DFT results

When tetragonal Y3Pd7Au2 (#123) (pair: Au Pd) is calculated with a learned potential, in random cells that it relaxed and DFT didn't, the ordering energy ΔE_ord from a machine-learned interatomic potential, in cells optimised with that potential and not with DFT is 8 meV/atom.